Computed values

crystal, space group, theory, max. long-lived d moment (PM state) [Bohr magnetons], maximum short-time (τ = 0) d-shell moment [Bohr magnetons], quasiparticle mass enhancement
WMnFeZn, F-43m, PBEsol+DMFT, 0.754, 2.025, 1.617